First-principles data

compound	symmetry	system	expt.	theory	calculated band gap [eV]
ordered Hf₀.₂₅Zr₀.₇₅O₂	P1̄, triclinic	-	-	DFT-HSE06	5.29
chalcopyrite CuGaTe₂	I4̄2d, tetragonal	-	band gap 1.23 eV (chalcopyrite)	HSE06+D3	1.58
MnInO3	P63cm	-	-	r2SCAN+U	1.18
YbCl2	Pbca	-	-	DD-RSH-CAM with spin-orbit coupling	6.83
C₁₅H₉ClN₄O	P1̄, triclinic	-	-	DFT-HSE06	2.67
LuCr₂Mo₅O₁₂	P1, triclinic	-	-	r2SCAN+U	2.37
VAg₄	C2/m, monoclinic	-	-	DFT-HSE06	0.00
CsRb₃K₂As₂	P3m1, trigonal	-	-	DFT-HSE06	0.56
PdPt₂Sb₂	R3̄m, rhombohedral	uniaxial strain ∥ [11̄00]: +2%, transverse dimensions constant	-	r2SCAN-L	0.00
TiTaZn₂	P4/mmm, tetragonal	-	-	HISS	0.00
KNiGaF₆	P312, trigonal	-	-	DFT-r2SCAN	3.54
Cs₂RbHgF₅	Immm, orthorhombic	-	-	DFT-r2SCAN	3.04
C17H14FNO3	P21	-	-	DFT-HSE06	5.06
Pb4ZnS3Se2	I4mm	on the lattice of Pb4CdS3Se2	-	r2SCAN+SOC	0.48
RbInI4O12	C2	+0.5% biaxial strain in the (001) plane	-	DFT-PBEsol	3.04
Zr₂PtNiSi₄	Pm, monoclinic	under biaxial strain of +1.5% in the (100) plane	-	DFT-PBEsol	0.00